Computed values

At the r2SCAN+rVV10 level, CsAmPS4 [P21/m] shows a NV (300 K) of 3.5e+20 per cm³, a valence-band separation Ev1 − Ev2 within the VBM spin channel of 0.01 eV and an energy separation between the spin-up and spin-down valence-band maxima of 2.35 eV.